Computed values

Formula  Space group  System  Method  Remark  Calculated band gap [eV]  observed
copper manganese gallium oxide CuMnGaO4  P4122, no. 91  -  HSE06 hybrid DFT  -  0.69  -
orthorhombic perovskite LaO3Y  -  -  GGA-PBEsol  -  4.37  -
C18H12CuIN6S2  P-1, no. 2  -  r²SCAN+rVV10  -  0.98  -
Sc4Pt2CuZn  R-3m  (11-20) surface, 6.9 Å film  HISS  -  0.00  -
Ir3Ru  Pm-3m  -  HSE06 hybrid DFT  -  0.00  -
TaVCo2Sn2  Pm  -  HSE06 hybrid DFT  -  1.30  -
ordered Mo0.5W0.5O3  P3, no. 143  m/n superlattice, m = 2, n = 2  DD-r²SCANH  -  3.84  -
NOTi10  P-1, no. 2  -  GGA-PBEsol  -  0.00  -
cesium rubidium actinium bromide Cs2RbAcBr6  P21/c, no. 14  -  r²SCAN+rVV10  -  5.20  -
intermetallic VCrIr3Fe3  P-6m2, no. 187  -  PBEsol+SOC  doubtful  0.00  -
tungsten telluride W5Te8  C2/m, no. 12  +1.5% [001] uniaxial strain, lateral dimensions fixed  r2SCAN meta-GGA  -  0.00  -
La3AsTe2  P-3m1  -  r²SCAN+rVV10  -  0.00  -
CsGeO6Br  P312  on the lattice of CsGeO6I  HSE06 hybrid DFT  -  3.16  -
Ba3Br2ClSb  P4/mmm, no. 123  -  HSE06 hybrid DFT  -  1.58  -
Cs2NiTe2  Immm  -  HSE06 hybrid DFT  -  1.60  -
yttrium gallium selenide Y3GaSe2  Immm, no. 71  -  SCAN  -  0.00  -
calcium copper telluride CaCuTe2  P4/mmm, no. 123  -  HSE06 hybrid DFT  -  0.00  -
GdSbTe3  R3m, no. 160  -  HSE06 hybrid DFT  -  1.10  -
SbAsS3  Pnma  -  HSE06 hybrid DFT  -  1.90  SbAsS3 (amorphous): optical gap 1.93 eV (film, 298 K, indirect allowed Tauc fit, as-prepared, optical transmission)
ordered CdBr1.5Cl1.5  C2, no. 5  under an applied pressure of 0.5 GPa  HSE06 hybrid DFT  -  3.77  -
ZnSn(As0.896P0.104)2  I-42d, no. 122  disordered solid solution  HSE06 hybrid DFT  -  0.86  -
beta-BH4K  -  -  HSE06 hybrid DFT  -  7.40  -
AsClCs2F6  R-3m, no. 166  -  HSE06 hybrid DFT  -  4.97  -
O3P2  P21/c, no. 14  -  r²SCAN+rVV10  -  3.80  -